Simulation summary

- barium magnesium copper phosphide (Ba2Mg2CuP3) in P6_3/mmc, at 600 K: r²SCAN median mean free path Λ of thermal energy carriers 4.6 nm, median group velocity of heat-carrying phonons 2.4 km s⁻¹, median heat-carrier lifetime 3.2 ps
- magnesium cobalt vanadium oxide (Mg14CoVO16) in Pmmm, at 600 K: r²SCAN+U median mean free path Λ of thermal energy carriers 82 nm, median group velocity of heat-carrying phonons 5.7 km s⁻¹, median heat-carrier lifetime 15 ps
- Fe1 In2 Se3 Te1 in P1, at 300 K: r²SCAN+rVV10 median mean free path Λ of thermal energy carriers 57 nm, median group velocity of heat-carrying phonons 1.8 km s⁻¹, median heat-carrier lifetime 31 ps
- strontium cobalt nitride (Sr3CoN3) in P6_3/m, at 300 K: r²SCAN median mean free path Λ of thermal energy carriers 45 nm, median group velocity of heat-carrying phonons 2.7 km s⁻¹, median heat-carrier lifetime 16 ps
- Mg3 O14 P4 Sr1 in P2_1/c, at 300 K: r²SCAN median mean free path Λ of thermal energy carriers 34 nm, median group velocity of heat-carrying phonons 3.7 km s⁻¹, median heat-carrier lifetime 8.0 ps
- barium manganese tantalum oxide (Ba3MnTa2O9) in P-3m1, at 600 K: r²SCAN+U median mean free path Λ of thermal energy carriers 7.1 nm, median group velocity of heat-carrying phonons 2.6 km s⁻¹, median heat-carrier lifetime 3.0 ps
- indium aluminum antimonide (In3AlSb4) in P-43m, at 600 K: r²SCAN+rVV10 median mean free path Λ of thermal energy carriers 97 nm, median group velocity of heat-carrying phonons 1.9 km s⁻¹, median heat-carrier lifetime 55 ps
- As1 Mg1 P1 Sn1 in I2_12_12_1, at 600 K: r²SCAN+rVV10 median mean free path Λ of thermal energy carriers 90 nm, median group velocity of heat-carrying phonons 2.4 km s⁻¹, median heat-carrier lifetime 36 ps
- calcium palladium fluoride (CaPdF4) in I4/mcm, at 600 K: r²SCAN median mean free path Λ of thermal energy carriers 11 nm, median group velocity of heat-carrying phonons 2.6 km s⁻¹, median heat-carrier lifetime 3.8 ps
- thorium titanium oxide (ThTi2O6) in C2/c, at 300 K: r²SCAN median mean free path Λ of thermal energy carriers 38 nm, median group velocity of heat-carrying phonons 2.8 km s⁻¹, median heat-carrier lifetime 12 ps
- mercury zinc sulfide (Hg3ZnS4) in P-43m, at 300 K: r²SCAN+rVV10 median mean free path Λ of thermal energy carriers 4.9 nm, median group velocity of heat-carrying phonons 1.2 km s⁻¹, median heat-carrier lifetime 2.9 ps
- Sr2PbO4 in Pbam, at 300 K: r²SCAN median mean free path Λ of thermal energy carriers 59 nm, median group velocity of heat-carrying phonons 2.5 km s⁻¹, median heat-carrier lifetime 21 ps
- Bi2 Cl1 In1 S4 in C2/m, at 300 K: r²SCAN+rVV10 median mean free path Λ of thermal energy carriers 7.6 nm, median group velocity of heat-carrying phonons 1.7 km s⁻¹, median heat-carrier lifetime 5.2 ps
- S1 Sc4 Te5 in C2/m, at 600 K: r²SCAN+rVV10 median mean free path Λ of thermal energy carriers 12 nm, median group velocity of heat-carrying phonons 1.8 km s⁻¹, median heat-carrier lifetime 7.1 ps
- rhodochrosite (MnCO3), at 300 K: r²SCAN+U median mean free path Λ of thermal energy carriers 15 nm, median group velocity of heat-carrying phonons 3.1 km s⁻¹, median heat-carrier lifetime 4.3 ps
- Dy3 F1 O12 Se4 in P6_3mc, at 300 K: r²SCAN median mean free path Λ of thermal energy carriers 18 nm, median group velocity of heat-carrying phonons 2.3 km s⁻¹, median heat-carrier lifetime 6.5 ps